Calculations on Pt2CrO7 in P-3 with r2SCAN+rVV10 yield a unit cell volume of 242.4 Å³ and a number of atoms in the cell of 20.

With PBEsol, we obtain for NbAuGa in P-6m2 a unit cell volume (3 atoms) of 49.11 Å³.

With r2SCAN, we obtain for anti-ReO3 Cu3N a unit cell volume of 54.30 Å³, a number of atoms in the cell of 4 and a volume per atom of 13.58 Å³.

Calculations on ilmenite-type LiNbO3 in R-3 with MACE-MPA-0 (machine-learned potential) yield a unit cell volume (hexagonal axes, 30 atoms) of 352.4 Å³.

With HSEsol, we obtain for chalcopyrite AgGaS2 a unit cell volume (16 atoms) of 335.4 Å³.

With SevenNet-0 (machine-learned potential), we obtain for In2Au2O3S3 in C2 a unit cell volume of 384.2 Å³, a number of atoms in the cell of 20 and a volume per atom of 19.21 Å³.

Calculations on GaAs3O6 in Cmc21 with r2SCAN+U yield a unit cell volume of 620.4 Å³ and a number of atoms in the cell of 40.

With SevenNet-l3i5 (machine-learned potential), we obtain for WVN2 in P4/mmm a unit cell volume of 38.59 Å³, a number of formula units Z of 1 and a volume per atom of 9.648 Å³.

With r2SCAN, we obtain for Y5AgSn3 in P63/mcm a unit cell volume (Z = 2) of 484.2 Å³.

With r2SCAN, we obtain for LaNiO2(O2) in P21/c a unit cell volume of 286.6 Å³ and a number of formula units Z of 4.

With r2SCAN, we obtain for SrRh2Cu3 in P6/mmm a unit cell volume (6 atoms) of 97.14 Å³.

With r2SCAN0, we obtain for petzite (Ag3AuTe2) a unit cell volume (48 atoms) of 1159 Å³.